DFT results

1. ThCr2Si2-type BaPd2As2 (I4/mmm): revPBE unit cell volume (Z = 2) 222.2 Å³